Simulation summary

## CdCu2SiSeS3 (Cm, no. 8)
r²SCAN results
Kurtz–Perry effective second-harmonic generation coefficient d_KP: 10.7 pm/V
d_max for E(2ω) ∥ E(ω): 23.2 pm/V
nonlinear optical Miller delta δ_M: 0.046 pm/V

## Sc5Ag4Au (P4/mmm)
r²SCAN results
ρλ along the worst axis: 12.9 ×10⁻¹⁶ Ω m²

## GaRu2B2 (I4/mmm, no. 139)
r²SCAN results
electric field gradient V_zz at Ru: -7.40 ×10²¹ V/m²
electric field gradient asymmetry η at the ruthenium nucleus: 0.00
magnitude of the Ru quadrupole coupling constant: 82.3 MHz
position of the highest-frequency peak in the ruthenium NQR spectrum: 24.7 MHz
electric field gradient V_zz at Ga: 0.28 ×10²¹ V/m²
electric field gradient asymmetry η at the gallium nucleus: 0.00

## Li(110) [Im-3m]/Mo(110) [Im-3m] interface, lattice match 2
r2SCAN+rVV10 results
ideal work of separation: 2.16 J/m2
shortest nearest-neighbour distance across the interface: 2.69 Å
work function difference (Li minus Mo): -1.42 eV

## Mo2Ta5Ti5 (C2/m, no. 12)
r²SCAN results
electric field gradient V_zz at Mo: -1.46 ×10²¹ V/m²
electric field gradient asymmetry η at the molybdenum nucleus: 0.64
magnitude of the Mo quadrupole coupling constant: 0.774 MHz
position of the highest-frequency peak in the molybdenum NQR spectrum: 0.217 MHz

## ZnRh5Mg4 (P4/mmm, no. 123)
r²SCAN results
average volume per atom: 14 Å^3/atom

## Ba2AlSiP (P21/m)
r2SCAN+rVV10 results
VBM-referenced center of mass of the occupied P 3p partial DOS: -1.74 eV

## La2CuZn3Al4 (P-4m2)
r²SCAN results
CIELAB lightness L*: 79
color coordinate a*: 0.00
CIE 1976 b* coordinate: 0.00
chroma C*: 0.00

## Zn2CuF8 (C2/m, no. 12), at 300 K
r²SCAN results
remark: metallic, and in good metals electrons carry most of the heat; the lattice part leaves out scattering by electrons, so may be too high
lattice thermal conductivity (k_L): 2.6 W m-1 K-1
κ_L (isotopically pure): 2.6 W m-1 K-1
lattice thermal conductivity at a grain size of 100 nm: 2.1 W m-1 K-1
thermal diffusivity α (lattice only): 0.84 mm²/s
constant-volume heat capacity: 3.15 MJ/(m³ K)
heat-capacity-weighted phonon–phonon linewidth in per cent of frequency: 6.4

## UO4H2 (Pbca, no. 61)
r2SCAN shifted to the HSE06 gap+SOC results
direct absorption onset at α = 1 μm⁻¹: 4.37 eV
calculated excess of the optical onset over the energy gap: 0.13 eV
direct absorption onset at α = 10 μm⁻¹: 5.25 eV
α_dir(589 nm): 0.00 per μm
η_max of an ideal 0.5 μm thick solar cell (direct transitions only): 0.0 %

## Ho2O2CN2 (P-3m1, no. 164), at 300 K
r²SCAN results
lattice thermal conductivity along the a axis: 11 W m-1 K-1
lattice thermal conductivity along [010]: 11 W m-1 K-1
lattice thermal conductivity κ_l in the c direction: 6.1 W m-1 K-1

## V2CaTeO8 (C2/m, no. 12)
r²SCAN results
d_NN(V–O): 1.64 Å
d_NN(Te–O): 2.12 Å
d_NN(Ca–O): 2.34 Å